Simulation summary

## Pd3In in #221
PBEsol+DMFT results
γ: 4.752 mJ/(mol K²)

## D022 VPt3 in I4/mmm, +3% biaxial strain in the (100) plane
PBEsol+DMFT results
γ: 16.684 mJ/(mol K²)

## Mo3Pb in #223
DFT (PBEsol) results
lowest optical-branch frequency at the BZ center (negative for an imaginary mode): 72.10 cm-1
average linear thermal expansion coefficient at room temperature: 7.333 ppm/°C
Grüneisen parameter at room temperature: 2.061
C_p(300 K): 97.52 J/(mol K)
entropy at 298.15 K: 134.72 J/(mol K)

## BaCa2Ag4 in Immm
DFT (r2SCAN) results
energy above the convex hull: 17 meV atom⁻¹
energy of cohesion: 2.81 eV/atom
electronic density of states at the Fermi level N(E_F): 0.43 per eV per atom
γ_bare: 7.14 mJ/(mol K²)
density: 5.49 g/cm^3

## ScYN2 in #129
DFT (r2SCAN) results
entropy at 298.15 K: 75.64 J/(mol K)

## BaNdCo2O5 in #123
r2SCAN+U results
energy above the convex hull: 15 meV atom⁻¹
electronic density of states at the Fermi level N(E_F): 0.11 per eV per atom
γ_bare: 2.34 mJ/(mol K²)
density: 6.74 g/cm^3
net magnetic moment excluding 4f moments: 0.00 μB per formula unit

## AlW2Ti in #44
PBEsol+DMFT results
γ: 6.184 mJ/(mol K²)

## Fe2AlGe in #123
DFT (r2SCAN) results
energy above the convex hull: 191 meV atom⁻¹
energy of cohesion: 4.18 eV/atom
electronic density of states at the Fermi level N(E_F): 0.65 per eV per atom
γ_bare: 6.08 mJ/(mol K²)
density: 7.14 g/cm^3

## CaCuTeF in #129
DFT (r2SCAN) results
phonon contribution to the entropy (T = 50 K): 21.6 J/(mol K)
phonon contribution to the entropy (T = 100 K): 56.8 J/(mol K)
phonon contribution to the entropy (T = 200 K): 111.6 J/(mol K)
phonon contribution to the entropy (T = 298 K): 148.0 J/(mol K)
phonon contribution to the entropy (T = 600 K): 216.0 J/(mol K)
phonon contribution to the entropy (T = 1000 K): 266.4 J/(mol K)

## BaNi4As2 in R-3m
DFT (r2SCAN) results
energy above the convex hull: 58 meV atom⁻¹
energy of cohesion: 4.26 eV/atom
electronic density of states at the Fermi level N(E_F): 0.55 per eV per atom
γ_bare: 9.10 mJ/(mol K²)
density: 7.54 g/cm^3

## SnSi5 in #10
DFT (r2SCAN) results
lowest optical-branch frequency at the BZ center (negative for an imaginary mode): 61.80 cm-1
average linear thermal expansion coefficient at room temperature: 3.148 ppm/°C
Grüneisen parameter at room temperature: 0.510
C_p(300 K): 124.38 J/(mol K)
entropy at 298.15 K: 137.22 J/(mol K)

## TaCrCo in Imma
DFT (r2SCAN) results
energy above the convex hull: 116 meV atom⁻¹
energy of cohesion: 5.41 eV/atom
electronic density of states at the Fermi level N(E_F): 0.91 per eV per atom
γ_bare: 6.45 mJ/(mol K²)
density: 12.19 g/cm^3
spin-orbit-corrected formation energy per atom: -0.027 eV/atom

## Mn4SnC2As in #187, on the lattice of Mn4GeC2As
PBEsol+DMFT results
γ: 61.568 mJ/(mol K²)

## beta-CuSCN in #186
DFT (r2SCAN) results
phonon contribution to the entropy (T = 50 K): 12.8 J/(mol K)
phonon contribution to the entropy (T = 100 K): 35.6 J/(mol K)
phonon contribution to the entropy (T = 200 K): 74.4 J/(mol K)
phonon contribution to the entropy (T = 298 K): 103.6 J/(mol K)
phonon contribution to the entropy (T = 600 K): 161.6 J/(mol K)
phonon contribution to the entropy (T = 1000 K): 208.4 J/(mol K)

## NbNi2B2 in #139
DFT (r2SCAN) results
energy above the convex hull: 13 meV atom⁻¹
energy of cohesion: 6.18 eV/atom
electronic density of states at the Fermi level N(E_F): 0.42 per eV per atom
γ_bare: 4.95 mJ/(mol K²)
density: 7.98 g/cm^3

## PtPd3 in R-3m
PBEsol+DMFT results
γ: 18.572 mJ/(mol K²)